Computed values

Within LDA, SnPbS2 (tin lead sulfide) [P-3m1, #164] is found to have an average DOS within approximately ±0.4 eV of the Fermi level of 0.160 states/eV per atom. Within r²SCAN, Ba4Sb2O9 [P63/m] is found to have an α_e of 2.64, an electron polaron stabilization energy of 121 meV, an electron polaron mass of 0.74 m0, a hole Fröhlich coupling constant of 9.87 and a mean longitudinal optical phonon energy of 44 meV. Within r2SCAN+U, SrMo3O14P2 [P2_1/m, #11] is found to have an EFG V_zz (Sr) of 3.69 ×10²¹ V/m², a η_Q(Sr) of 0.41, an abs(C_Q) for Sr of 27.2 MHz and a max. NQR freq. (Sr) of 4.48 MHz. The (010) surface of GeSi3C3Sn [Amm2] (6.9 Å film) was studied in r²SCAN, where its surface energy per unit area equals 1.6 J/m^2.